DFT results

compound; space group; theory; dNN(Au–Se) [Å]; dNN(In–Se) [Å]
triclinic AuInSe2; No. 2; r²SCAN+rVV10; 2.45; 2.60